DFT results

Zr6W (space group R-3) by DFT (PBEsol) -> unit cell volume (hexagonal axes) 440.3 Å³, number of formula units Z 3
Rb2CaCuBr6 (space group P4/mmm) by r2SCAN+rVV10 -> conventional cell volume 315.0 Å³, number of formula units Z 1
Ti2SnO6 (space group P321) by r2SCAN meta-GGA -> unit cell volume (27 atoms) 290.8 Å³
NbWCN (space group P3m1) by DFT (PBE) -> volume of the unit cell (Z = 1) 43.01 Å³
CsNaPb2Br6 (space group P4/mmm) by PET-OMAD-S (machine-learned potential) -> unit-cell volume 400.7 Å³, number of formula units Z 1
gamma-Ge3N4 (space group Fd-3m) by DFT (PBEsol) -> volume of the conventional unit cell (Z = 8) 561.2 Å³, volume per atom 10.02 Å³
ZnInGaTe2S2 (space group P1) by SOGGA -> unit cell volume 181.2 Å³, number of formula units Z 1, volume per atom 25.88 Å³
BaSr2Pb3O9 (space group P-3m1) by DFT (PBE) -> volume of the unit cell 240.8 Å³, number of formula units Z 1